DFT results

Within r2SCAN, SrIn2 (P6_3/mmc, #194) is found to have a dNN(In–In) of 3.01 Å and a shortest Sr–In bond length of 3.34 Å. ZrRhCu2 (I4/mmm, #139) was studied in r2SCAN, where its a-axis plasma energy equals 5.1 eV and its plasma energy along the c axis equals 3.8 eV. Ru6GeSi2 (P-62m) (on the lattice of Pd6GeSi2) was studied in optB86b-vdW+SOC, where its magnetic moment equals 0.15 Bohr magnetons per atom. Within r²SCAN+rVV10, Tl2TeCl6 (Fm-3m, #225) is found to have a shear elastic modulus of 10.5 GPa, an elastic modulus of 27.3 GPa, a lateral contraction ratio ν of 0.30, a calculated density of 4.97 g/cm3, a bulk modulus of 22.8 GPa and a universal elastic anisotropy (AU) of 0.27. Within r2SCAN, YCu3(OH)6Cl3 (P-3m1) is found to have an energy above the convex hull of 0.0 meV/atom, an energy of cohesion of 4.03 eV atom⁻¹ and a calculated density of 3.66 g/cm3. CsAgSnF6 (P312, #149) was studied in r2SCAN, where its ratio of bulk to shear moduli (K/G) equals 4.37, its vl equals 2.69 km s⁻¹, its shear sound velocity equals 1.13 km s⁻¹, its average sound velocity equals 1.27 km s⁻¹, its Debye temperature θD equals 136 K and its minimal lattice thermal conductivity (k_min) equals 0.35 W/m·K. V2RuPt (C2/m, #12) was studied in r2SCAN (remark: metallic, and in good metals electrons carry most of the heat), where its ratio of bulk to shear moduli (K/G) equals 2.28, its vl equals 5.62 km s⁻¹, its shear sound velocity equals 2.96 km s⁻¹, its average sound velocity equals 3.30 km s⁻¹, its Debye temperature θD equals 411 K and its minimal lattice thermal conductivity (k_min) equals 1.1 W/m·K. CaY2ZrO6 (R3, #146) was studied in r2SCAN, where its phonon free energy at 50 K equals 60 meV/atom, its phonon free energy at 100 K equals 59 meV/atom, its phonon free energy at 200 K equals 50 meV/atom, its phonon free energy at 298 K equals 34 meV/atom, its phonon free energy at 600 K equals -55 meV/atom and its phonon free energy at 1000 K equals -228 meV/atom. Within r²SCAN + spin-orbit coupling, RbAgRe2O8 (C2/m) is found to have a r²SCAN energy gap with spin-orbit interaction of 2.93 eV. Within r2SCAN, Mn5Ge3 (P63/mcm) is found to have a bulk modulus K of 104 GPa. Within PBEsol, BaMn2Ge2 (I4/mmm) is found to have a current-weighted electron mean free path at 300 K of 5.5 nm and an unsigned degree of spin polarization of the electric current of 0.0 %. Sc2IrAg (P4/mmm, #123) was studied in PBEsol, where its density of states within about 0.4 eV of the Fermi energy equals 0.624 states/eV per atom.